First-principles data

Compound, Space group, Method, Total magnetic moment [μB per formula unit]
TiMnAl₂, P4/mmm, DFT-PBEsol, 2.40